DFT results

At the r²SCAN level, intermetallic Ca3Ni3In (space group Cmcm) shows a small-sphere absorption in water over the 400–700 nm range of 23 μm²/μm³ and a small-sphere absorption in water over the 700–1350 nm range of 6.7 μm²/μm³.

At the r²SCAN level, BaTeO4 (space group P21/c) shows an incompressibility of 56 GPa.

At the r²SCAN level, Cu2AlBS4 (space group I-4) shows an rms displacement of Cu along c at 298 K of 0.109 Å, an rms displacement of Cu perpendicular to c at 298 K of 0.106 Å, an rms displacement of Al along c at 298 K of 0.078 Å, an rms displacement of Al perpendicular to c at 298 K of 0.082 Å, an rms displacement of B along c at 298 K of 0.080 Å and an rms displacement of B perpendicular to c at 298 K of 0.081 Å.

At the r2SCAN+rVV10 level, lanthanum yttrium antimonide (La2YSb3) (space group Immm) shows a principal component of the electric field gradient at the lanthanum site of -1.01 ×10²¹ V/m², a quadrupole asymmetry parameter for lanthanum of 0.37, a La quadrupolar coupling constant CQ (absolute value) of 5.02 MHz, a highest La NQR frequency of 1.06 MHz, a principal component of the electric field gradient at the yttrium site of 2.02 ×10²¹ V/m² and a quadrupole asymmetry parameter for yttrium of 0.11.